Simulation summary

With HSE06 + SOC, we obtain for a Zn0.5Cd0.5S0.125Se0.125Te0.75/MgS1−xTex (x = 0.5625) heterostructure, coherently strained to (001)-oriented GaSb a conduction band offset (MgS0.4375Te0.5625 relative to Zn0.5Cd0.5S0.125Se0.125Te0.75) of 0.714 eV, a valence band offset (Zn0.5Cd0.5S0.125Se0.125Te0.75 relative to MgS0.4375Te0.5625) of 0.722 eV, a calculated bandgap of Zn0.5Cd0.5S0.125Se0.125Te0.75 of 1.457 eV and a calculated bandgap of MgS0.4375Te0.5625 of 2.893 eV.
Calculations on a Si1−xGex (x = 0.75)/Si1−xGex (x = 0.5) heterostructure, coherently strained to (001)-oriented Si0.5Ge0.5 with HSE06 + SOC yield a conduction band offset (Si0.5Ge0.5 relative to Si0.25Ge0.75) of -0.146 eV, a valence band offset (Si0.25Ge0.75 relative to Si0.5Ge0.5) of 0.266 eV, a calculated bandgap of Si0.25Ge0.75 of 0.848 eV and a calculated bandgap of Si0.5Ge0.5 of 0.968 eV.
With a dielectric-dependent hybrid + SOC, we obtain for an YGaxLu1−xO3 (x = 0.75)/PbTiO3 heterostructure, coherently strained to (001)-oriented YGa0.75Lu0.25O3 (remark: this method failed a lab check: barrier for electrons) a conduction band offset (PbTiO3 relative to YGa0.75Lu0.25O3) of -2.623 eV.
Calculations on a GaAs/Al0.875Ga0.125As0.3125P0.6875 heterostructure, coherently strained to (001)-oriented GaAs with HSE06 + SOC yield a conduction band offset (Al0.875Ga0.125As0.3125P0.6875 relative to GaAs) of -0.155 eV, a valence band offset (GaAs relative to Al0.875Ga0.125As0.3125P0.6875) of 0.721 eV, a calculated bandgap of GaAs of 1.30 eV and a calculated bandgap of Al0.875Ga0.125As0.3125P0.6875 of 1.87 eV.
Calculations on Al0.1875Ga0.8125Sb/GaSb on GaSb(110) with HSE06 + SOC yield a conduction band offset (GaSb relative to Al0.1875Ga0.8125Sb) of -0.129 eV, a valence band offset (Al0.1875Ga0.8125Sb relative to GaSb) of -0.080 eV, a calculated bandgap of Al0.1875Ga0.8125Sb of 0.802 eV and a calculated bandgap of GaSb of 0.593 eV.
Calculations on a SrZrO3/LaAlxLu1−xO3 (x = 0.25) heterostructure, coherently strained to (001)-oriented KTaO3 with a dielectric-dependent hybrid + SOC (remark: this method failed a lab check: barrier for electrons) yield a conduction band offset (LaAl0.25Lu0.75O3 relative to SrZrO3) of 1.527 eV.
With HSE06 + SOC, we obtain for an InxGa1−xAs (x = 0.5625)/In0.625Al0.375As0.5625P0.4375 heterostructure, coherently strained to (001)-oriented InP a conduction band offset (In0.625Al0.375As0.5625P0.4375 relative to In0.5625Ga0.4375As) of 0.557 eV, a valence band offset (In0.5625Ga0.4375As relative to In0.625Al0.375As0.5625P0.4375) of 0.353 eV, a calculated bandgap of In0.5625Ga0.4375As of 0.601 eV and a calculated bandgap of In0.625Al0.375As0.5625P0.4375 of 1.510 eV.
Calculations on Al0.75Ga0.25As/GaAs0.8125Sb0.1875 on GaAs(001) with HSE06 + SOC yield a conduction band offset (GaAs0.8125Sb0.1875 relative to Al0.75Ga0.25As) of -0.227 eV, a valence band offset (Al0.75Ga0.25As relative to GaAs0.8125Sb0.1875) of -0.744 eV, a calculated bandgap of Al0.75Ga0.25As of 1.961 eV and a calculated bandgap of GaAs0.8125Sb0.1875 of 0.989 eV.
Calculations on a Si1−xGex (x = 0.28125)/Si1−xSnx (x = 0.09375) heterostructure, coherently strained to (001)-oriented Si with HSE06 + SOC yield a conduction band offset (Si0.90625Sn0.09375 relative to Si0.71875Ge0.28125) of -0.120 eV, a calculated bandgap of Si0.71875Ge0.28125 of 0.915 eV and a calculated bandgap of Si0.90625Sn0.09375 of 0.693 eV.
Calculations on Al0.125Ga0.875As0.625P0.375/GaP on GaP(001) with HSE06 + SOC yield a conduction band offset (GaP relative to Al0.125Ga0.875As0.625P0.375) of 0.069 eV, a valence band offset (Al0.125Ga0.875As0.625P0.375 relative to GaP) of 0.411 eV, a calculated bandgap of Al0.125Ga0.875As0.625P0.375 of 1.738 eV and a calculated bandgap of GaP of 2.218 eV.
Calculations on an In0.125Ga0.875As0.8125P0.1875/InxAl1−xP (x = 0.375) heterostructure, coherently strained to (001)-oriented GaAs with HSE06 + SOC yield a conduction band offset (In0.375Al0.625P relative to In0.125Ga0.875As0.8125P0.1875) of 0.092 eV, a valence band offset (In0.125Ga0.875As0.8125P0.1875 relative to In0.375Al0.625P) of 0.747 eV, a calculated bandgap of In0.125Ga0.875As0.8125P0.1875 of 1.302 eV and a calculated bandgap of In0.375Al0.625P of 2.141 eV.
Calculations on La0.5Bi0.5LuO3/Sr0.5Pb0.5ZrO3 on La0.5Bi0.5LuO3(001) with a dielectric-dependent hybrid + SOC (remark: this method failed a lab check: barrier for electrons) yield a conduction band offset (Sr0.5Pb0.5ZrO3 relative to La0.5Bi0.5LuO3) of 0.665 eV.
Calculations on a β-AlInxGa1−xO3 (x = 0.25)/β-(AlxGa1−x)2O3 (x = 0.625) heterostructure, coherently strained to (001)-oriented β-Al1.25Ga0.75O3 with a dielectric-dependent hybrid + SOC yield a conduction band offset (β-Al1.25Ga0.75O3 relative to β-AlIn0.25Ga0.75O3) of 0.730 eV, a calculated bandgap of β-AlIn0.25Ga0.75O3 of 5.860 eV and a calculated bandgap of β-Al1.25Ga0.75O3 of 6.701 eV.
Calculations on Ba0.5Sr0.5Zr0.5Ge0.5O3/Sr0.5Pb0.5HfO3 on Sr0.5Pb0.5HfO3(001) with a dielectric-dependent hybrid + SOC (remark: this method failed a lab check: barrier for electrons) yield a conduction band offset (Sr0.5Pb0.5HfO3 relative to Ba0.5Sr0.5Zr0.5Ge0.5O3) of -0.778 eV.
With HSE06 + SOC, we obtain for an AlxGa1−xAs (x = 0.4375)/AlAs1−xPx (x = 0.3125) heterostructure, coherently strained to (001)-oriented GaAs a conduction band offset (AlAs0.6875P0.3125 relative to Al0.4375Ga0.5625As) of -0.424 eV, a valence band offset (Al0.4375Ga0.5625As relative to AlAs0.6875P0.3125) of 0.438 eV, a calculated bandgap of Al0.4375Ga0.5625As of 1.916 eV and a calculated bandgap of AlAs0.6875P0.3125 of 1.930 eV.
With a dielectric-dependent hybrid + SOC, we obtain for a K0.5Na0.5Ta0.5Nb0.5O3/YxBi1−xScO3 (x = 0.5) heterostructure, coherently strained to (001)-oriented SrTiO3 (remark: this method failed a lab check: barrier for electrons) a conduction band offset (Y0.5Bi0.5ScO3 relative to K0.5Na0.5Ta0.5Nb0.5O3) of 1.72 eV.
With HSE06 + SOC, we obtain for a Ge1−xSnx (x = 0.125)/Ge heterostructure, coherently strained to (110)-oriented Ge0.9Sn0.1 a conduction band offset (Ge relative to Ge0.875Sn0.125) of 0.0217 eV, a valence band offset (Ge0.875Sn0.125 relative to Ge) of 0.112 eV, a calculated bandgap of Ge0.875Sn0.125 of 0.295 eV and a calculated bandgap of Ge of 0.429 eV.
With HSE06 + SOC, we obtain for In0.25Al0.25Ga0.5As/In0.625Al0.375P on GaAs0.8125Sb0.1875(110) a conduction band offset (In0.625Al0.375P relative to In0.25Al0.25Ga0.5As) of 0.321 eV, a valence band offset (In0.25Al0.25Ga0.5As relative to In0.625Al0.375P) of 0.579 eV, a calculated bandgap of In0.25Al0.25Ga0.5As of 1.337 eV and a calculated bandgap of In0.625Al0.375P of 2.237 eV.
With HSE06 + SOC, we obtain for GaSb/In0.4375Al0.5625As0.8125Sb0.1875 on AlAs0.3125Sb0.6875(001) a conduction band offset (In0.4375Al0.5625As0.8125Sb0.1875 relative to GaSb) of -0.270 eV, a valence band offset (GaSb relative to In0.4375Al0.5625As0.8125Sb0.1875) of 0.774 eV, a calculated bandgap of GaSb of 0.671 eV and a calculated bandgap of In0.4375Al0.5625As0.8125Sb0.1875 of 1.176 eV.
Calculations on an In0.3125Al0.6875P0.9375Sb0.0625/AlxGa1−xAs (x = 0.3125) heterostructure, coherently strained to (001)-oriented GaAs with HSE06 + SOC yield a conduction band offset (Al0.3125Ga0.6875As relative to In0.3125Al0.6875P0.9375Sb0.0625) of 0.246 eV, a valence band offset (In0.3125Al0.6875P0.9375Sb0.0625 relative to Al0.3125Ga0.6875As) of -0.431 eV, a calculated bandgap of In0.3125Al0.6875P0.9375Sb0.0625 of 1.902 eV and a calculated bandgap of Al0.3125Ga0.6875As of 1.718 eV.
With HSE06 + SOC, we obtain for In0.4375Ga0.5625Sb/AlSb on In0.5625Al0.4375Sb(001) a conduction band offset (AlSb relative to In0.4375Ga0.5625Sb) of 0.659 eV, a valence band offset (In0.4375Ga0.5625Sb relative to AlSb) of 0.381 eV, a calculated bandgap of In0.4375Ga0.5625Sb of 0.0959 eV and a calculated bandgap of AlSb of 1.14 eV.
With HSE06 + SOC, we obtain for an InAs/In0.625Al0.375As0.5Sb0.5 heterostructure, coherently strained to (001)-oriented GaSb a conduction band offset (In0.625Al0.375As0.5Sb0.5 relative to InAs) of 0.745 eV, a valence band offset (InAs relative to In0.625Al0.375As0.5Sb0.5) of -0.224 eV, a calculated bandgap of InAs of 0.263 eV and a calculated bandgap of In0.625Al0.375As0.5Sb0.5 of 0.784 eV.
With HSE06 + SOC, we obtain for an In0.875Al0.125As0.3125P0.6875/In0.6875Ga0.3125As0.5P0.5 heterostructure, coherently strained to (001)-oriented InP a conduction band offset (In0.6875Ga0.3125As0.5P0.5 relative to In0.875Al0.125As0.3125P0.6875) of -0.187 eV, a valence band offset (In0.875Al0.125As0.3125P0.6875 relative to In0.6875Ga0.3125As0.5P0.5) of -0.155 eV, a calculated bandgap of In0.875Al0.125As0.3125P0.6875 of 1.287 eV and a calculated bandgap of In0.6875Ga0.3125As0.5P0.5 of 0.945 eV.
Calculations on an In0.25Ga0.75As0.875Sb0.125/GaAs heterostructure, coherently strained to (001)-oriented In0.6875Al0.3125P with HSE06 + SOC yield a conduction band offset (GaAs relative to In0.25Ga0.75As0.875Sb0.125) of 0.175 eV, a valence band offset (In0.25Ga0.75As0.875Sb0.125 relative to GaAs) of 0.142 eV, a calculated bandgap of In0.25Ga0.75As0.875Sb0.125 of 0.729 eV and a calculated bandgap of GaAs of 1.046 eV.